{"compound": "Mg14AlSb", "space_group": "P-6m2", "method": "r2SCAN", "conventional cell volume (16 atoms) [Å³]": 353.6}
{"compound": "Mn5V2O8(OH)4", "space_group": "C2/m", "method": "r2SCAN+U", "unit cell volume [Å³]": 488.5, "number of atoms in the cell": 46}
{"compound": "beta-Ge3N4", "space_group": "P63/m", "method": "r2SCAN", "unit-cell volume (Z = 2) [Å³]": 173.7}
{"compound": "Ca2Fe3CoSi4", "space_group": "C222", "method": "r2SCAN", "remark": "doubtful", "unit cell volume (Z = 2) [Å³]": 311.2, "volume per atom [Å³]": 15.56}
{"compound": "Ti2MoN3", "space_group": "I4/mmm", "method": "PBEsol", "cell volume V [Å³]": 114.0, "number of formula units Z": 2}
{"compound": "lonsdaleite Si", "method": "PBE", "volume of the conventional unit cell [Å³]": 81.57, "number of atoms in the cell": 4}
{"compound": "YAgTi2O6", "space_group": "I-42m", "method": "MACE-MPA-0+D3(BJ) (machine-learned potential)", "volume of the conventional unit cell (20 atoms) [Å³]": 226.4}
{"compound": "orthorhombic SiP", "space_group": "Cmc21", "method": "r2SCAN+rVV10", "cell volume [Å³]": 997.4, "number of formula units Z": 24, "volume per atom [Å³]": 20.78}
{"compound": "Hg2WO4", "space_group": "C2/c", "method": "r2SCAN+rVV10", "unit cell volume (Z = 4) [Å³]": 446.0}
{"compound": "BaZnOSe", "space_group": "Pm", "method": "MACE-MPA-0 (machine-learned potential)", "unit cell volume (Z = 4) [Å³]": 373.4}
{"compound": "SrLaBiZrO6", "space_group": "R3", "method": "SevenNet-l3i5 (machine-learned potential)", "volume of the unit cell (hexagonal axes, 30 atoms) [Å³]": 492.0, "volume per atom [Å³]": 16.40}
{"compound": "Cs2Na2MgCd3Sb4", "space_group": "Cm", "method": "SevenNet-0 (machine-learned potential)", "cell volume V [Å³]": 842.0, "number of formula units Z": 2, "volume per atom [Å³]": 35.08}
{"compound": "Ca3AlN3", "space_group": "P4/mmm", "method": "PET-MAD-S 1.6 (machine-learned potential)", "volume of the unit cell (Z = 1) [Å³]": 113.1, "volume per atom [Å³]": 16.15}
{"compound": "Y2NiGa8", "space_group": "P4/mmm", "method": "PBE", "unit-cell volume (11 atoms) [Å³]": 202.2}
{"compound": "LaAu4In2", "space_group": "I4/mmm", "method": "r2SCAN", "cell volume [Å³]": 296.3, "number of formula units Z": 2}
{"compound": "SrMgTiPt2", "space_group": "I-4m2", "method": "PBEsol", "unit cell volume (10 atoms) [Å³]": 206.7, "volume per atom [Å³]": 20.67}
{"compound": "Ba2AcSF5", "space_group": "P4/nmm", "method": "r2SCAN", "unit cell volume (18 atoms) [Å³]": 362.5}
{"compound": "CuS", "space_group": "P6_3mc", "method": "PBEsol", "unit cell volume [Å³]": 269.4, "number of atoms in the cell": 16}
{"compound": "Ba10CaLa", "space_group": "I4/mmm", "method": "r2SCAN", "unit cell volume (24 atoms) [Å³]": 1435}
{"compound": "Ni4Zn3Ge", "space_group": "I4/mmm", "method": "MACE-MPA-0 (machine-learned potential)", "cell volume V (16 atoms) [Å³]": 194.8, "volume per atom [Å³]": 12.17}
{"compound": "NiCuAl", "space_group": "Imma", "method": "HSEsol", "cell volume [Å³]": 145.7, "number of atoms in the cell": 12, "volume per atom [Å³]": 12.14}
{"compound": "CsCu2In9", "space_group": "P6/mmm", "method": "r2SCAN+rVV10", "volume of the conventional unit cell [Å³]": 305.9, "number of atoms in the cell": 12}
{"compound": "Li3Pd2H3", "space_group": "I4/mmm", "method": "r2SCAN", "conventional cell volume [Å³]": 158.1, "number of formula units Z": 2, "volume per atom [Å³]": 9.880}
{"compound": "La2Ag5Al5", "space_group": "Pmmm", "method": "r2SCAN", "unit cell volume [Å³]": 240.0, "number of formula units Z": 1}
{"compound": "Ca5Au4In", "space_group": "P4/mmm", "method": "r2SCAN", "volume of the conventional unit cell [Å³]": 245.6, "number of formula units Z": 1, "volume per atom [Å³]": 24.56}
{"compound": "SrZrCl6", "space_group": "P-31c", "method": "r2SCAN", "cell volume [Å³]": 526.9, "number of formula units Z": 2, "volume per atom [Å³]": 32.93}
{"compound": "NbV2Mn3Al6", "space_group": "Imm2", "method": "PBEsol", "conventional cell volume [Å³]": 313.3, "number of atoms in the cell": 24, "volume per atom [Å³]": 13.05}
{"compound": "Ca2HgTeO6", "space_group": "P-1", "method": "PBEsol", "unit-cell volume (20 atoms) [Å³]": 271.2}
{"compound": "Ta4NbRe5", "space_group": "I4/mmm", "method": "r2SCAN", "cell volume V [Å³]": 648.0, "number of formula units Z": 4, "volume per atom [Å³]": 16.20}
{"compound": "HfNbWAl9", "space_group": "Fmm2", "method": "rev-vdW-DF2", "cell volume V [Å³]": 763.3, "number of atoms in the cell": 48, "volume per atom [Å³]": 15.90}
{"compound": "LaNiAs", "space_group": "I41md", "method": "PBEsol", "cell volume V (12 atoms) [Å³]": 238.5}
{"compound": "Li2AgBr3", "space_group": "Imm2", "method": "r2SCAN+rVV10", "unit cell volume [Å³]": 311.0, "number of atoms in the cell": 12, "volume per atom [Å³]": 25.92}